Calculated properties

[r²SCAN] TaRhB2 in Pnma: mean Bader basin volume (Ta) = 11.9 Å³, mean Bader basin volume (Rh) = 14.6 Å³, mean Bader basin volume (B) = 8.0 Å³
[r²SCAN] La2Cu4Zn3Al in P-4m2: unscreened plasma energy of free electrons = 3.84 eV, least unscreened plasma energy over polarisations = 3.09 eV, lowest plasmon = 12.33 eV, plasmonic quality −ε1/ε2 at 633 nm = 0.92, sunlight absorbed by an opaque piece = 31 %, daylight through a 10 nm film = 32 %
[r2SCAN+rVV10 with HSE06 band edges] MgCdTe2 in P3m1, Te on Cd's site, in the growth that favours it most: formation energy with Fermi level in mid gap = 1.69 eV
[r2SCAN+U] HfMnO6Sr2 in P4/mmm, tetragonal: energy above hull = 69 meV/atom, density = 6.67 g/cm³, formation energy with spin-orbit coupling = -3.078 eV/atom
[MACE-MPA-0 (machine-learned potential)] AgCsO2Rb4Te in P4/mmm, tetragonal: formation energy = -1.03 eV/atom
[r²SCAN] AcC2KN4 in I422, tetragonal: computed least direct gap with spin-orbit coupling = 3.82 eV
[r²SCAN] ZrSi2 in Cmcm, dilute B solute on Si's site: heat of solution at saturation = 0.87 eV, change of volume = -8.5 Å³ per solute atom
[r2SCAN with HSE06 band edges] GeHfO4 in I4_1/a, tetragonal, point defect Al_Ge: zero phonon line (electron capture at charge 0) = 5.05 eV, relaxation energy (electron capture at charge 0) = 1.22 eV, mean phonon energy (electron capture at charge 0) = 55 meV, lower bound on the Huang Rhys factor (electron capture at charge 0) = 22.0, classical barrier to nonradiative capture (electron capture at charge 0) = 3.01 eV, emission peak if radiative (electron capture at charge 0) = 3.83 eV
[r2SCAN+U] Cl18Nb6Tl2V in R-3, rhombohedral: sizes of spin moments (with spin-orbit coupling, V) = 2.55 μB, net spin moment (with spin-orbit coupling) = 3.00 μB per formula unit
[HSE06] Au4HfPd7 in P-1, triclinic: computed band gap = 0.00 eV
[r²SCAN] BaRh2Sn2 in Fddd: states at the Fermi level = 0.67 per eV per atom
[HSE06 + SOC] Sr2MgWO6 in I4/m, holes: Seebeck coefficient at 300 K (doping 1e+18 per cm³) = 737 μV/K, Seebeck coefficient at 300 K (doping 1e+19 per cm³) = 538 μV/K, Seebeck coefficient at 300 K (doping 1e+20 per cm³) = 340 μV/K, Seebeck coefficient at 300 K (doping 1e+21 per cm³) = 149 μV/K
[r2SCAN shifted to the HSE06 gap] HfLi2Rh2Sn2Ti in P-4m2, tetragonal: refractive index at 589 nm (across c) = 6.22, refractive index at 589 nm (along c) = 6.07
[r²SCAN] Sr2AuScO6 in Fm-3m: r2SCAN gap without the coupling = 1.99 eV
[r²SCAN] AlFeSc in Amm2, orthorhombic: density = 4.37 g/cm³, energy above competing phases = 2 meV/atom, cohesive energy = 4.46 eV/atom, states at Fermi level = 0.40 per eV per atom
[r2SCAN + SOC] Sr2CaP4 in Fdd2 (remark: The undoped crystal's own electrons and holes change the coefficient by 10 μV/K or more up to 10¹⁸ per cm³ at 900 K, and the second set's often at heavier doping and lower temperature too. Those values hang on the gap, and on giving electrons and holes the same relaxation time. r2SCAN usually makes a gap too narrow. HSE06 gives these bands a gap of 1.50 eV): undoped Seebeck coefficient (600 K) = -498 μV/K, undoped Seebeck coefficient (900 K) = -353 μV/K